| compound | symmetry | functional | result |
|---|---|---|---|
| CoNi3Si8 | Cmmm, orthorhombic | CHGNet 0.3.0 (machine-learned potential) | volume of the conventional unit cell 314.6 Å³; number of formula units Z 2 |
| BaPbSn2O6 | Fm-3m, cubic | PET-OMat-S (machine-learned potential) | volume of the conventional unit cell (Z = 4) 575.1 Å³ |
| VPtS4 | P2/m, monoclinic | DFT-LDA | volume of the conventional unit cell (Z = 1) 100.4 Å³; volume per atom 16.73 Å³ |
| NbTa | Pm-3m, cubic | GGA-PBEsol | volume of the conventional unit cell 35.22 Å³; number of formula units Z 1 |
| CsRb2BP2 | C2/c, monoclinic | r2SCAN+rVV10 | volume of the conventional unit cell (Z = 4) 797.8 Å³; volume per atom 33.24 Å³ |
| SiTa | I-4m2, tetragonal | GGA-PBEsol | volume of the conventional unit cell (Z = 2) 65.72 Å³ |
| cubic Rb3Bi | Fm-3m, cubic | r²SCAN | volume of the conventional unit cell 729.1 Å³; number of atoms in the cell 16 |
| YPd2Al | P63/mmc | PET-OMAD-S (machine-learned potential) | volume of the conventional unit cell 146.0 Å³; number of atoms in the cell 8; volume per atom 18.25 Å³ |
| Li4TiTcO6 | C2, monoclinic | r²SCAN | volume of the conventional unit cell (Z = 2) 215.5 Å³; volume per atom 8.980 Å³ |
| Ba2Sc2O5 | C2/m, monoclinic | r²SCAN | volume of the conventional unit cell (18 atoms) 297.7 Å³ |
| BeMgO2 | P3m1, trigonal | SevenNet-0 (machine-learned potential) | volume of the conventional unit cell 38.15 Å³; number of formula units Z 1 |
| Sr4Zr3PbO12 | P-1, triclinic | SevenNet-0 (machine-learned potential) | volume of the conventional unit cell 290.9 Å³; number of formula units Z 1; volume per atom 14.55 Å³ |